First-principles data

Calculations on Al₂Ru₃Si₃ [No. 2] with HSE06+SOC yield a undoped conductivity over relaxation time (300 K) of 1.5e-05 ×10¹⁸ per Ω m s, a undoped conductivity over relaxation time (600 K) of 0.019 ×10¹⁸ per Ω m s and a undoped conductivity over relaxation time (900 K) of 0.28 ×10¹⁸ per Ω m s.
Calculations on Bi₂O₂Sr₂Te₃ [No. 12] with HSE06+SOC yield a undoped conductivity over relaxation time (900 K) of 0.075 ×10¹⁸ per Ω m s.
Calculations on AsMgPSr₂ [No. 36] with HSE06+SOC yield a undoped conductivity over relaxation time (900 K) of 8.6e-05 ×10¹⁸ per Ω m s.
Calculations on stannite Cu₂HgSiTe₄ with r²SCAN+SOC (remark: The undoped crystal's own electrons and holes change the coefficient by 10 μV/K or more up to 10¹⁸ per cm³ at 300 K, up to 10¹⁹ at 600 K and up to 10²⁰ at 900 K, and the second set's often at heavier doping and lower temperature too. Those values, of which some even have their sign reversed, hang on the gap, and on giving electrons and holes the same relaxation time. r2SCAN usually makes a gap too narrow. HSE06 gives these bands a gap of 0.65 eV) yield a undoped conductivity over relaxation time (a, 300 K) of 0.081 ×10¹⁸ per Ω m s, a undoped conductivity over relaxation time (a, 600 K) of 1.0 ×10¹⁸ per Ω m s, a undoped conductivity over relaxation time (a, 900 K) of 3.1 ×10¹⁸ per Ω m s, a undoped conductivity over relaxation time (c, 300 K) of 0.056 ×10¹⁸ per Ω m s, a undoped conductivity over relaxation time (c, 600 K) of 0.67 ×10¹⁸ per Ω m s and a undoped conductivity over relaxation time (c, 900 K) of 2.0 ×10¹⁸ per Ω m s.
With HSE06+SOC, we obtain for AuGeY [No. 186] a undoped conductivity over relaxation time (300 K) of 28 ×10¹⁸ per Ω m s, a undoped conductivity over relaxation time (600 K) of 33 ×10¹⁸ per Ω m s and a undoped conductivity over relaxation time (900 K) of 38 ×10¹⁸ per Ω m s.
With r²SCAN+SOC, we obtain for RbAu(SeO4)2 [C2/m] (remark: The holes are so heavy that they may hop rather than move in bands, which the calculation assumes) a undoped conductivity over relaxation time (best conducting, 900 K) of 0.00038 ×10¹⁸ per Ω m s, a undoped conductivity over relaxation time (second, 900 K) of 5.7e-06 ×10¹⁸ per Ω m s and a undoped conductivity over relaxation time (third, 900 K) of 1.4e-06 ×10¹⁸ per Ω m s.
Calculations on Re₄Si₇ [No. 8] with r²SCAN+SOC (remark: The undoped crystal's own electrons and holes change the coefficient by 10 μV/K or more up to 10¹⁹ per cm³ at 300 K, up to 10²⁰ at 600 K and up to 10²⁰ at 900 K, and the second set's often at heavier doping and lower temperature too. Those values, of which some even have their sign reversed, hang on the overlap, and on giving electrons and holes the same relaxation time. HSE06 gives these bands a gap of 0.25 eV) yield a undoped conductivity over relaxation time (third, 300 K) of 2.4 ×10¹⁸ per Ω m s, a undoped conductivity over relaxation time (third, 600 K) of 5.6 ×10¹⁸ per Ω m s and a undoped conductivity over relaxation time (third, 900 K) of 9.5 ×10¹⁸ per Ω m s.
With r²SCAN+SOC, we obtain for ZnGa4As4S [R3m] (remark: The undoped crystal's own electrons and holes change the coefficient by 10 μV/K or more up to 10¹⁸ per cm³ at 900 K, and the second set's often at heavier doping and lower temperature too. Those values hang on the gap, and on giving electrons and holes the same relaxation time. r2SCAN usually makes a gap too narrow. HSE06 gives these bands a gap of 1.32 eV) a undoped conductivity over relaxation time (a, 600 K) of 0.00031 ×10¹⁸ per Ω m s, a undoped conductivity over relaxation time (a, 900 K) of 0.012 ×10¹⁸ per Ω m s, a undoped conductivity over relaxation time (c, 600 K) of 0.00021 ×10¹⁸ per Ω m s and a undoped conductivity over relaxation time (c, 900 K) of 0.0069 ×10¹⁸ per Ω m s.
With r²SCAN+SOC, we obtain for Be2Si2AsP3 [C2] a undoped conductivity over relaxation time (600 K) of 2.8e-05 ×10¹⁸ per Ω m s and a undoped conductivity over relaxation time (900 K) of 0.0036 ×10¹⁸ per Ω m s.
With HSE06+SOC, we obtain for AgCuTiTe3 [C2/m] a undoped conductivity over relaxation time (best conducting, 300 K) of 0.00093 ×10¹⁸ per Ω m s, a undoped conductivity over relaxation time (best conducting, 600 K) of 0.17 ×10¹⁸ per Ω m s, a undoped conductivity over relaxation time (best conducting, 900 K) of 1.2 ×10¹⁸ per Ω m s, a undoped conductivity over relaxation time (second, 300 K) of 0.00060 ×10¹⁸ per Ω m s, a undoped conductivity over relaxation time (second, 600 K) of 0.12 ×10¹⁸ per Ω m s and a undoped conductivity over relaxation time (second, 900 K) of 0.76 ×10¹⁸ per Ω m s.
With HSE06+SOC, we obtain for ordered Hg₀.₅Cd₀.₅Te [No. 115] a undoped conductivity over relaxation time (300 K) of 0.00019 ×10¹⁸ per Ω m s, a undoped conductivity over relaxation time (600 K) of 0.038 ×10¹⁸ per Ω m s and a undoped conductivity over relaxation time (900 K) of 0.27 ×10¹⁸ per Ω m s.
Calculations on GeSeS [Pmm2] with r²SCAN+SOC (remark: The undoped crystal's own electrons and holes change the coefficient by 10 μV/K or more up to 10¹⁸ per cm³ at 300 K, up to 10¹⁹ at 600 K and up to 10²⁰ at 900 K, and the second set's often at heavier doping and lower temperature too. Those values, of which some even have their sign reversed, hang on the gap, and on giving electrons and holes the same relaxation time. r2SCAN usually makes a gap too narrow. HSE06 gives these bands a gap of 0.92 eV) yield a undoped conductivity over relaxation time (a, 300 K) of 0.012 ×10¹⁸ per Ω m s, a undoped conductivity over relaxation time (a, 600 K) of 0.63 ×10¹⁸ per Ω m s, a undoped conductivity over relaxation time (a, 900 K) of 3.0 ×10¹⁸ per Ω m s, a undoped conductivity over relaxation time (b, 300 K) of 0.0043 ×10¹⁸ per Ω m s, a undoped conductivity over relaxation time (b, 600 K) of 0.23 ×10¹⁸ per Ω m s and a undoped conductivity over relaxation time (b, 900 K) of 1.2 ×10¹⁸ per Ω m s.
With r²SCAN+SOC, we obtain for BaS₃Sn [No. 62] (remark: The undoped crystal's own electrons and holes change the coefficient by 10 μV/K or more up to 10¹⁸ per cm³ at 900 K, and the second set's often at heavier doping and lower temperature too. Those values hang on the gap, and on giving electrons and holes the same relaxation time. r2SCAN usually makes a gap too narrow) a undoped conductivity over relaxation time (a, 600 K) of 0.00014 ×10¹⁸ per Ω m s, a undoped conductivity over relaxation time (a, 900 K) of 0.0094 ×10¹⁸ per Ω m s, a undoped conductivity over relaxation time (b, 600 K) of 0.00026 ×10¹⁸ per Ω m s, a undoped conductivity over relaxation time (b, 900 K) of 0.019 ×10¹⁸ per Ω m s, a undoped conductivity over relaxation time (c, 600 K) of 2.8e-05 ×10¹⁸ per Ω m s and a undoped conductivity over relaxation time (c, 900 K) of 0.0019 ×10¹⁸ per Ω m s.